## Bi2TmO4I in P4/mmm, tetragonal, conduction-band electrons
r²SCAN + spin-orbit coupling results
Seebeck coefficient at 300 K (doping 1e+18 per cm³): -328 μV/K
Seebeck coefficient at 300 K (doping 1e+19 per cm³): -148 μV/K
Seebeck coefficient at 300 K (doping 1e+20 per cm³): -41 μV/K

## magnesite (MgCO3) in R-3c, rhombohedral
r²SCAN results
rms displacement along one axis at 0 K (Mg): 0.051 Å
rms displacement along one axis at 0 K (C): 0.048 Å
rms displacement along one axis at 0 K (O): 0.055 Å

## Ge2V2O7 in C2/c, monoclinic
r²SCAN+U and HSE06 results
static dielectric constant: 8.0

## CdZnTe2 in P3m1
GW (G₀W₀@r²SCAN) results
computed band gap: 1.93 eV